DFT results

Formula & Space group & Functional & Result \\
\hline
Sr$_3$Ir$_2$Sn$_4$ & C2/m & r2SCAN & interband ε2 (0.5 eV) 29; interband ε2 (0.75 eV) 27; interband ε2 (1 eV) 24; interband ε2 (1.25 eV) 19; interband ε2 (1.5 eV) 16; interband ε2 (2 eV) 15 \\
Pt$_2$AuIn$_2$ & P4/mbm & r2SCAN & interband ε2 (0.5 eV) 71; interband ε2 (0.75 eV) 28; interband ε2 (1 eV) 27; interband ε2 (1.25 eV) 23; interband ε2 (1.5 eV) 21; interband ε2 (2 eV) 14 \\
EuCo2Si2 & I4/mmm & r2SCAN & interband ε2 (3 eV) 10; interband ε2 (5 eV) 6.8 \\
Y6AgAl5 & Cmmm & r2SCAN & interband ε2 (3 eV) 15; interband ε2 (5 eV) 4.4 \\
TbRe$_2$SiC & Cmcm & r2SCAN & interband ε2 (0.5 eV) 58; interband ε2 (0.75 eV) 48; interband ε2 (1 eV) 41; interband ε2 (1.25 eV) 33; interband ε2 (1.5 eV) 28; interband ε2 (2 eV) 22 \\
NiP$_2$ & Pnnm & r2SCAN & interband ε2 (3 eV) 26; interband ε2 (5 eV) 9.8 \\
Ca$_2$PtCu & P2$_1$/m & r2SCAN & interband ε2 (3 eV) 7.6; interband ε2 (5 eV) 4.8 \\
Nb$_2$GeB & P6$_3$/mmc & r2SCAN & interband ε2 (3 eV) 16; interband ε2 (5 eV) 14 \\
CaNi$_4$Sn$_2$ & I4/mcm & r2SCAN & interband ε2 (0.5 eV) 69; interband ε2 (0.75 eV) 40; interband ε2 (1 eV) 30; interband ε2 (1.25 eV) 22; interband ε2 (1.5 eV) 16; interband ε2 (2 eV) 9.0 \\
Tm3Ni6Al2 & Im-3m & r2SCAN & interband ε2 (0.5 eV) 83; interband ε2 (0.75 eV) 66; interband ε2 (1 eV) 36; interband ε2 (1.25 eV) 25; interband ε2 (1.5 eV) 24; interband ε2 (2 eV) 32 \\
BaMg$_{12}$Au$_6$ & R$\bar{3}$m & r2SCAN & interband ε2 (3 eV) 5.8; interband ε2 (5 eV) 2.6 \\
Mg7In & I4/mmm & r2SCAN & interband ε2 (3 eV) 3.4; interband ε2 (5 eV) 0.71 \\
La6ScMg5 & Cmmm & r2SCAN & interband ε2 (3 eV) 9.7; interband ε2 (5 eV) 3.0 \\
Ba$_6$Rh$_2$Au & C2/m & r2SCAN & interband ε2 (0.5 eV) 36; interband ε2 (0.75 eV) 23; interband ε2 (1 eV) 20; interband ε2 (1.25 eV) 18; interband ε2 (1.5 eV) 11; interband ε2 (2 eV) 9.3 \\
MgRhZn$_4$ & F$\bar{4}$3m & r2SCAN & interband ε2 (0.5 eV) 25; interband ε2 (0.75 eV) 44; interband ε2 (1 eV) 20; interband ε2 (1.25 eV) 12; interband ε2 (1.5 eV) 13; interband ε2 (2 eV) 13 \\
Zr$_4$AsP$_2$ & Cmcm & r2SCAN & interband ε2 (0.5 eV) 68; interband ε2 (0.75 eV) 53; interband ε2 (1 eV) 40; interband ε2 (1.25 eV) 28; interband ε2 (1.5 eV) 21; interband ε2 (2 eV) 17 \\
ScZrGa$_4$ & Imm2 & r2SCAN & interband ε2 (3 eV) 18; interband ε2 (5 eV) 13 \\
LaPt$_3$Si & P4mm & r2SCAN & interband ε2 (0.5 eV) 29; interband ε2 (0.75 eV) 36; interband ε2 (1 eV) 36; interband ε2 (1.25 eV) 31; interband ε2 (1.5 eV) 35; interband ε2 (2 eV) 16 \\
HfNiRhZn & I$\bar{4}$m2 & r2SCAN & interband ε2 (0.5 eV) 20; interband ε2 (0.75 eV) 28; interband ε2 (1 eV) 33; interband ε2 (1.25 eV) 27; interband ε2 (1.5 eV) 24; interband ε2 (2 eV) 18 \\
Ta2Co3Rh3 & Pmmm & r2SCAN & interband ε2 (0.5 eV) 35; interband ε2 (0.75 eV) 24; interband ε2 (1 eV) 18; interband ε2 (1.25 eV) 23; interband ε2 (1.5 eV) 29; interband ε2 (2 eV) 40 \\
Sr$_3$Ir$_2$In$_3$ & Cmcm & r2SCAN & interband ε2 (3 eV) 9.1; interband ε2 (5 eV) 3.2 \\
BaAu$_2$GaGe & P4/nmm & r2SCAN & interband ε2 (3 eV) 7.0; interband ε2 (5 eV) 6.7 \\
Yb$_4$As$_3$ & I$\bar{4}$3d & r2SCAN & interband ε2 (0.5 eV) 2.9; interband ε2 (0.75 eV) 0.53; interband ε2 (1 eV) 3.4; interband ε2 (1.25 eV) 9.4; interband ε2 (1.5 eV) 16; interband ε2 (2 eV) 6.6 \\
Nb$_3$CSb & Cmcm & r2SCAN & interband ε2 (3 eV) 15; interband ε2 (5 eV) 12 \\